We ran DFT-r2SCAN on orthorhombic Rh3Be5 (Cmmm, orthorhombic) and found that its unscreened intraband plasma energy is 4.65 eV, its minimum principal-axis bare plasma energy ħω_p,min is 3.79 eV, its position of the lowest plasmon resonance is 23.20 eV, its plasmonic FOM (−Re ε/Im ε) at 633 nm is 0.03, its α_s (opaque sample) is 42 % and its fraction of daylight transmitted by a 10-nm-thick film is 23 %. We ran DFT-r2SCAN on orthorhombic YCu2 (Imma, orthorhombic) and found that its bulk modulus is 88 GPa.